Computed values

Q: What does r²SCAN give for YBiF6 (Fm-3m)?
A: The density is 3.90 g/cm3.

Q: What does r²SCAN + SOC give for n-type carriers in triclinic TaY3O7 (#2)?
A: The Seebeck coefficient S at T = 900 K and doping concentration 1e+18 cm⁻³ is -749 μV/K, the Seebeck coefficient S at T = 900 K and doping concentration 1e+19 cm⁻³ is -550 μV/K, the Seebeck coefficient S at T = 900 K and doping concentration 1e+20 cm⁻³ is -352 μV/K and the Seebeck coefficient S at T = 900 K and doping concentration 1e+21 cm⁻³ is -157 μV/K.

Q: What does r²SCAN+rVV10 give for monoclinic SbTeSe3(001) (#11) (remark: perhaps lowered by a distortion)?
A: The surface formation energy is 0.17 J/m².

Task: estimate the r²SCAN result for La6Ge2Si (Immm).
Answer: CIELAB lightness 79, CIELAB a* 3, b* coordinate in CIELAB colour space 3 and C*_ab 4

Task: estimate the r²SCAN result for orthorhombic In4CuRhSc2 (#38).
Answer: R at λ = 450 nm 49 %, R at λ = 550 nm 47 %, R at λ = 633 nm 52 % and R at λ = 650 nm 53 %

Task: estimate the PBEsol+D3(BJ) result for cubic SiCl4 (#217).
Answer: hole conductivity effective mass (directional harmonic mean) 1.941 m₀

Task: estimate the r²SCAN+rVV10 result for orthorhombic ZnGeO3 (#51).
Answer: lowest zone-center optical phonon frequency (negative if imaginary) -35.80 cm⁻¹

Task: estimate the LDA result for IrSF (P3m1) (remark: without LO-TO splitting).
Answer: ω_max(Γ) 480 cm⁻¹

Q: What does r²SCAN+rVV10 give for the iron carbide (010) (Pnma)/molybdenum diphosphide (010) (Cmc2_1) interface?
A: The interfacial work of separation is 2.94 J/m², the shortest distance across the interface is 2.20 Å and the work function of Fe3C minus that of MoP2 is -0.557 eV.

Task: estimate the r²SCAN result for rhombohedral Mn3CrW2 (#166).
Answer: ε_2 at 3 eV excluding the intraband (Drude) term 27 and ε_2 at 5 eV excluding the intraband (Drude) term 16

Q: What does r²SCAN give for tetragonal Fe7Cr (#139)?
A: The R at λ = 450 nm is 56 %, the R at λ = 550 nm is 61 %, the R at λ = 633 nm is 62 % and the R at λ = 650 nm is 62 %.

Q: What does r²SCAN+rVV10 shifted to the HSE06 gap give for trigonal Mo2TeSe3 (#156)?
A: The static index of refraction (electronic only) is 3.72, the high-frequency relative permittivity is 13.9, the n at 589 nm is 4.48, the long-wavelength Δn is 0.794, the Δn at 589 nm is 1.177 and the direct absorption edge (α = 1 μm⁻¹) is 1.69 eV.